Zr3Nb2Ge3 (P63/mcm)
functional: r2SCAN
DOS at the Fermi level: 0.56 per eV per atom

monoclinic MnPtAsO6 (C2/c)
functional: r2SCAN+U
average Mn vibrational frequency ωav: 233 cm-1
average Pt vibrational frequency ωav: 208 cm-1
average As vibrational frequency ωav: 296 cm-1
average O vibrational frequency ωav: 495 cm-1